Calculations on the (100) surface of LiMgPdSb (lithium magnesium palladium antimonide) in F-43m, #216 with r2SCAN+rVV10 yield a γ_surf of 0.78 J/m^2.
With r2SCAN+rVV10, we obtain for InNaGeSe4 in I-4, #82 a ΔE_hull of 14 meV/atom, a crystal binding energy relative to isolated atoms of 3.36 eV atom⁻¹ and a ρ of 4.54 g/cm^3.
With r2SCAN meta-GGA, we obtain for monoclinic HfF4 a linear pressure coefficient of Eg of 16.4 meV/GPa, a calculated band-gap deformation potential dE_g/d ln V of -2.37 eV, a calculated logarithmic volume derivative of the minimum direct bandgap of -2.41 eV and a bulk modulus of 145 GPa.
With r2SCAN meta-GGA, we obtain for intermetallic MgNi2Al9 in I4_1/amd, #141 a modulus of the nickel nuclear quadrupole coupling e²Qq/h of 5.13 MHz and a highest zero-field quadrupole resonance frequency of the Ni nuclei of 2.58 MHz.
With r2SCAN meta-GGA, we obtain for intermetallic BaRh3 in R-3m, #166 a N_5d(EF) of Ba in states/(eV·Ba atom) of 0.24 and a N_4d(EF) of Rh in states/(eV·Rh atom) of 1.18.
Calculations on GdSbO4 in P2/c, #13 with PBEsol+SOC yield a CBM effective mass of 0.39 m_0.
With r2SCAN meta-GGA, we obtain for intermetallic Sc4PdAgGa2 in R-3m, #166 a DOS at the Fermi level of 0.51 per eV per atom.
With r2SCAN meta-GGA, we obtain for intermetallic Y3ScMg in C2/m, #12 (remark: metallic, and in good metals electrons carry most of the heat) a Pugh's ratio B/G of 1.68, a longitudinal acoustic velocity of 4.53 km/s, a transverse acoustic velocity of 2.61 km/s, a Debye sound velocity vD of 2.90 km/s, a Debye temperature TD of 278 K and a glass limit of κ_lat of 0.56 W m-1 K-1.
With r2SCAN meta-GGA, we obtain for Au6Sn2Sb (gold tin antimonide) in C2/m, #12 an imaginary dielectric function ε2 (interband only) at 3 eV of 10 and an imaginary dielectric function ε2 (interband only) at 5 eV of 5.3.
With r2SCAN meta-GGA, we obtain for Ca2Ni3ZnP4 (calcium nickel zinc phosphide) in P-4m2, #115 an absorption cross section per unit volume of a small sphere in water from 400 to 700 nm of 19 μm²/μm³ and an absorption cross section per unit volume of a small sphere in water from 700 to 1350 nm of 9.4 μm²/μm³.
Calculations on A7 Sb ((10-10) plane strained biaxially by +3%) with HSE12s yield an electronic density of states near the Fermi level (within about 0.2 eV) of 0.059 states/eV per atom, an elastic strain energy of 10.26 meV/atom and a mean biaxial stress (tension positive) of 1.694 GPa.
With HSE06 hybrid DFT, we obtain for MnC2O6 in P2_1/c, #14 a calculated smallest direct band-gap energy Eg,dir of 3.02 eV.
Calculations on Rb2CeTe3O12 in R-3m with r2SCAN shifted to the HSE06 gap yield an ordinary refractive index at 589 nm of 1.86 and a RI at 589 nm (along c) of 1.91.
With r2SCAN+rVV10, we obtain for C16H10AuN6NaS6 in P21/c a Pugh's ratio B/G of 2.87, a longitudinal acoustic velocity of 3.07 km/s, a transverse acoustic velocity of 1.50 km/s, a Debye sound velocity vD of 1.68 km/s, a Debye temperature TD of 212 K and a glass limit of κ_lat of 0.60 W m-1 K-1.
Calculations on AlGa2P2Sb in I-4m2, #119 (pressure: 4.5 GPa) with DFT (PBEsol) (remark: without LO-TO splitting) yield a highest Γ-point phonon frequency of 445 1/cm.
Calculations on Mo4GaLi2Rb3O16 in I-42d, #122 with r2SCAN meta-GGA yield a ΔE_hull of 9 meV/atom, a crystal binding energy relative to isolated atoms of 5.17 eV atom⁻¹ and a ρ of 3.91 g/cm^3.
Calculations on a random substitutional alloy of Pt0.633Ag0.367S in P4_2/mmc, #131 with r2SCAN meta-GGA yield a mixing enthalpy of 8.7 meV/atom, an Ω (regular solution model) of 0.075 eV per shared site, a ρ of 8.08 g/cm^3 and an excess volume over the linear Vegard interpolation between end members of 0.3 %.
Calculations on AgBSe2 in P-1 with r2SCAN+D3(BJ) yield a CBM effective mass of 0.33 m_0.
With r2SCAN+rVV10, we obtain for Sr4YS5 (strontium yttrium sulfide) in I4/m, #87 a plasma energy ħω_p of 2.78 eV, an rms electron group velocity at EF of 5.63 ×10⁵ m/s, a ρ0λ product of 37.0 ×10⁻¹⁶ Ω m², a smallest principal plasma frequency of 2.60 eV, a largest principal plasma frequency of 3.11 eV and a product of resistivity and electron mean free path along the most favourable axis of 30.4 ×10⁻¹⁶ Ω m².
Calculations on In (101) deposited on Si2N2O (010) with r2SCAN+rVV10 yield a minimum interfacial distance of 2.18 angstrom and a potential step due to the interface dipole of -1.45 eV.
Calculations on chlorine incorporated on the oxygen sublattice in thortveitite-type Lu2Si2O7 (8j site at (0.24, 0.15, 0.22), most favorable growth conditions for the defect) with r2SCAN with HSE06 band edges yield an E_form (EF at midgap) of 1.59 eV.
Calculations on RhIr5Al6 in Cmmm with r2SCAN meta-GGA yield an absorption cross section per unit volume of a small sphere in water from 400 to 700 nm of 16 μm²/μm³ and an absorption cross section per unit volume of a small sphere in water from 700 to 1350 nm of 6.5 μm²/μm³.
With r2SCAN+rVV10, we obtain for C11H18N6 in P-1, #2 a density of states effective mass for electrons of 5.1 m_0, a Nc at 300 K of 2.9e+20 cm^-3, a gap to the next-higher conduction band of 0.07 eV, a mh* of 4.5 m_0, a valence-band density-of-states effective mass of 5.4 m_0 and an effective DOS Nv (T = 300 K) of 3.1e+20 cm^-3.
Calculations on PdAuCoSn2 in P3m1 with r2SCAN+rVV10 yield an electronic density of states near the Fermi level (within about 0.2 eV) of 0.470 states/eV per atom.